Formula, Symmetry, Case, Method, Remark, Result
amorphous Ca55Mg45 alloy (at.%), -, -, DFT-r2SCAN, a learned potential made the glass, mass density (ρ) 1.63 g/cc
CaV2O4, "P21/m, monoclinic", -, r²SCAN+U shifted to the HSE06 gap, -, calculated energy difference ΔE (absorption onset minus band gap) 0.15 eV; direct absorption onset at α = 10 μm⁻¹ 2.90 eV; direct absorption coefficient at 589 nm 0.00 per μm; photovoltaic efficiency limit of a 0.5 μm film from direct optical transitions 6.2 %
Y3InN, "Pm-3m, cubic", -, DFT-r2SCAN, -, average volume of yttrium atoms by Bader partitioning 17.3 Å^3; average volume of indium atoms by Bader partitioning 43.4 Å^3; average volume of nitrogen atoms by Bader partitioning 16.0 Å^3
Ca4Pd2Al3, C2/m, -, DFT-r2SCAN, -, shear modulus μ 18.9 GPa; elastic modulus 49.0 GPa; Poisson's ratio σ 0.30; calculated density 3.42 g/cc; bulk modulus under hydrostatic loading 36.8 GPa; universal anisotropy index A^U 2.6
Ge2O3, "R-3, rhombohedral", -, r²SCAN+rVV10, -, shear modulus μ 32.3 GPa; elastic modulus 80.6 GPa; Poisson's ratio σ 0.25; calculated density 4.86 g/cc; bulk modulus under hydrostatic loading 28.6 GPa; universal anisotropy index A^U 11
In2Al6P5As3, P3m1, -, rSCAN, -, calculated energy band gap 1.14 eV
TiSn7O16, "Immm, orthorhombic", "Sb-for-Sn substitution (Sb_Sn), 4j site at (0.5, 0, 0.38)", r²SCAN with HSE06 band edges, further charges may be stable, (0/+1) defect level above the top of the valence band 2.90 eV
aluminate sodalite Cd4Al6O12S, -, -, DFT-r2SCAN, signs depend on the cell's orientation, piezoelectric strain coefficient d14 4.5 pC/N